DFT results

PBEsol0 predicts that ZnCu2GeTeSe3 in Cm, No. 8 has a theoretical smallest direct gap of 1.180 eV.
r2SCAN+D3(BJ)-ATM gives K2RbBiF6 in R3 (+2% biaxial strain in the (11-20) plane) a theoretical smallest direct gap of 5.351 eV.
HSE06+D3(BJ) predicts that C4H6I2N2Zn in Cmcm has a theoretical smallest direct gap of 5.082 eV.
vdW-DF3-opt2 gives ordered Hf0.75Zr0.25O2 in P2/m, No. 10 a theoretical smallest direct gap of 3.807 eV.